Calculated properties

## ZrSi5N8 (F-43m)
HSE results
volume of the unit cell (56 atoms): 509.4 Å³
volume per atom: 9.097 Å³

## silver aluminum ditelluride (AgAlTe2) (I-42d)
mBEEF results
volume of the unit cell (16 atoms): 487.8 Å³

## Nb2AsN (Pc)
GGA-PBE results
volume of the unit cell (8 atoms): 124.0 Å³

## CuLi2Ge (F-43m)
r²SCAN results
volume of the unit cell: 206.4 Å³
number of formula units Z: 4

## 1T-tungsten(IV) sulfide (P-3m1)
vdW-DF2 results
volume of the unit cell (Z = 1): 60.82 Å³
volume per atom: 20.27 Å³

## cubic BiBa2SbO6
r²SCAN results
volume of the unit cell: 631.9 Å³
number of formula units Z: 4

## PbNiRhCd (F-43m)
LDA results
volume of the unit cell (16 atoms): 254.8 Å³

## UPbF6 (Fm-3m)
r2SCAN+U results
volume of the unit cell (Z = 4): 801.3 Å³

## Cu3VO5Cl (Cm)
r²SCAN results
volume of the unit cell: 582.4 Å³
number of atoms in the cell: 40

## Ta6GeSi2 (P-62m)
r²SCAN results
volume of the unit cell (9 atoms): 148.2 Å³
volume per atom: 16.47 Å³

## Au2Ag12In5 (C2/m)
r²SCAN results
volume of the unit cell: 728.5 Å³
number of formula units Z: 2

## In4HgSb4S (R3m)
SevenNet-0+D3(BJ) (machine-learned potential) results
volume of the unit cell (hexagonal axes): 1002 Å³
number of formula units Z: 3

## MoSi2-type Al2Os
GGA-PBEsol results
volume of the unit cell (6 atoms): 82.69 Å³
volume per atom: 13.78 Å³

## SnCrCsSe4 (Pm)
r2SCAN+rVV10 results
volume of the unit cell (Z = 1): 212.5 Å³
volume per atom: 30.35 Å³

## Zn2AuCaP2 (P6_3/mmc)
GGA-PBEsol results
volume of the unit cell: 225.2 Å³
number of atoms in the cell: 12
volume per atom: 18.77 Å³

## MgZnO2 (Fd-3m)
r²SCAN results
volume of the unit cell: 608.5 Å³
number of formula units Z: 16
volume per atom: 9.507 Å³

## B1 lithium fluoride
PET-OMat-S (machine-learned potential) results
volume of the unit cell: 66.96 Å³
number of formula units Z: 4
volume per atom: 8.370 Å³

## Mg2V2O7 (C2/m)
r²SCAN results
volume of the unit cell: 264.9 Å³
number of formula units Z: 2

## AgAu7Ga2 (I4/mmm)
r²SCAN results
volume of the unit cell: 364.6 Å³
number of atoms in the cell: 20
volume per atom: 18.23 Å³

## NiRuSi4 (P4/mmm)
PET-OMat-S (machine-learned potential) results
volume of the unit cell: 85.73 Å³
number of formula units Z: 1

## LiMn6O12 (P1)
r²SCAN results
volume of the unit cell (57 atoms): 615.6 Å³
volume per atom: 10.80 Å³

## Ag2LaMg (R-3m)
LDA results
volume of the unit cell (hexagonal axes, 12 atoms): 268.3 Å³

## C15 Pd2Ca (Fd-3m)
r²SCAN results
volume of the unit cell (24 atoms): 452.8 Å³

## AuLaAs (I4_1md)
SCAN+rVV10 results
volume of the unit cell: 280.2 Å³
number of formula units Z: 4